DFT results

monolayer MoSi2N4 on As(01-12) | r2SCAN+rVV10 | rigid work of separation 0.320 J m⁻² | interlayer spacing at the contact 3.377 Å | contact work function 4.443 eV | vacuum level shift on adding the 2D layer -0.181 eV